compound  symmetry  case  functional  remark  result
orthorhombic intermetallic Mg3Ga3Sn  Cmmm  -  r²SCAN  -  imaginary part of the dielectric constant due to interband transitions at 0.5 eV 172; imaginary part of the dielectric constant due to interband transitions at 0.75 eV 143; imaginary part of the dielectric constant due to interband transitions at 1 eV 85; imaginary part of the dielectric constant due to interband transitions at 1.25 eV 52; imaginary part of the dielectric constant due to interband transitions at 1.5 eV 34; imaginary part of the dielectric constant due to interband transitions at 2 eV 16
Pd15Cu4In  P4/mmm  -  r²SCAN  -  average net Bader charge per Pd atom -0.14 e; average net Bader charge per Cu atom 0.31 e; average net Bader charge per In atom 0.87 e
tetragonal tin telluride SnTe3  P4/mmm  -  SCAN+rVV10  doubtful  density of electronic states g(E) within roughly 0.2 eV on either side of the Fermi level 0.496 states/eV per atom; average vF 9.747 10⁵ m/s
melt-quenched amorphous Si-Y-La-O (cation ratio Si:Y:La = 69:23:8)  -  -  r²SCAN  a learned potential made the glass  energy of formation per atom -3.171 eV atom⁻¹
tetragonal intermetallic V4Ir5Zn  P4/mmm  -  r²SCAN  -  number of 3d electrons per vanadium atom in filled states 3.8; occupied V 3d band center relative to the Fermi level -2.39 eV; number of 5d electrons per iridium atom in filled states 8.0; occupied Ir 5d band center relative to the Fermi level -3.45 eV; number of 3d electrons per zinc atom in filled states 10; occupied Zn 3d band center relative to the Fermi level -7.28 eV
V2Ir9Zn  P4/mmm  Cu substituting for Zn, 1 in 4  HSE06  -  density of electronic states g(E) within roughly 0.4 eV on either side of the Fermi level 0.533 states/eV per atom
Sb3Se4  C2/m  -  r2SCAN+rVV10  -  Sb 5s projected DOS at the Fermi level (states/eV per Sb atom) 0.013; Sb 5p projected DOS at the Fermi level (states/eV per Sb atom) 0.43; Se 4p projected DOS at the Fermi level (states/eV per Se atom) 0.099
monoclinic BaEuI2Br2  P2/c  -  HSE06  -  calculated smallest direct gap 3.68 eV; calculated E_gap with SO coupling 3.39 eV
orthorhombic ordered Ba2Sb0.5P0.5  Cmcm  -  LDA  doubtful  density of electronic states g(E) within roughly 0.4 eV on either side of the Fermi level 0.643 states/eV per atom
FeTiTe  F-43m  -  r²SCAN  -  ΔE (ZrBeSi-type phase − this phase) 340 meV/atom
orthorhombic yttrium silver tin sulfide YAgSnS3  Pnma  -  HSE06  -  calculated smallest direct gap 1.89 eV; calculated E_gap with SO coupling 1.84 eV; calculated lowest direct bandgap including spin-orbit interaction 1.84 eV
YbCu4In  F-43m  -  r²SCAN  -  mean Bader atomic volume of ytterbium 14.7 Å^3; mean Bader atomic volume of copper 14.2 Å^3; mean Bader atomic volume of indium 20.1 Å^3
LaMo6Se4S4  P1  -  r²SCAN  -  ρ × λ (worst axis) 102 ×10⁻¹⁶ Ω m²
cubic calcium fluoride  -  substitutional S impurity at the F site  r2SCAN with HSE06 band edges  further charges may be stable  PL band width W(300 K) for hole capture by the -1 state 0.71 eV
Fe2Ni2Pd2Pt  C2/m  -  r²SCAN  -  mean Bader atomic volume of iron 10.2 Å^3; mean Bader atomic volume of nickel 11.3 Å^3; mean Bader atomic volume of palladium 15.3 Å^3; mean Bader atomic volume of platinum 18.1 Å^3
hexagonal titanium niobium sulfide TiNb3S6  P6_322  -  r²SCAN  -  magnetic moment 0.1 μ_B/atom
PbBi6S10  R-3m  -  r2SCAN + spin-orbit coupling  -  spin-splitting energy ΔE (VB) 0.00 meV; k-linear spin-splitting coefficient of the valence band 0.00 eV Å; conduction-band spin splitting Δc 0.00 meV; SOC-induced spin-splitting parameter α (conduction band) 0.00 eV Å
monoclinic nickel iridium germanide NiIr3Ge4  Pm  -  r²SCAN  metallic, and in good metals electrons carry most of the heat  K/μ 2.30; P-wave velocity VP 4.72 km/s; shear sound velocity 2.48 km/s; mean sound velocity vm 2.77 km/s; θD 333 K; κL,min 0.88 W/(m K)
monoclinic ordered BaGa1.5Al0.5  Cm  -  r²SCAN  -  real part of the dielectric function at 633 nm 6.1; ε2 at 633 nm 31
orthorhombic magnesium cadmium oxide Mg2CdO3  Immm  -  HSE06  -  calculated band gap Eg 3.3 eV
triclinic C17H17N3OS  P-1  -  r2SCAN+rVV10  -  V/N 9 Å^3/atom
tetragonal barium zinc bismuth arsenide BaZnBiAs  I4/mmm  -  r2SCAN+rVV10  -  imaginary part of the dielectric constant due to interband transitions at 3 eV 12; imaginary part of the dielectric constant due to interband transitions at 5 eV 10
InAl2P3  I-4m2  +1% uniaxial strain along [001]  r²SCAN  -  softest optical mode frequency at q = 0 (negative if unstable) 91.96 cm^-1; mean phonon thermal conductivity κph at a temperature of 300 K 34.81 W/(m K); lattice thermal conductivity perpendicular to the c axis at 300 K 40.73 W/(m K); lattice thermal conductivity (κxx + κyy + κzz)/3 at 300 K with one isotope per element 34.89 W/(m K)
F-43m GaAs(110) on I-42d MgSiAs2(110), fit 2  -  -  r2SCAN+rVV10 with HSE06 band edges  this method missed its lab check  hole barrier from the film into the substrate 0.59 eV; electron barrier from the substrate into the film 0.14 eV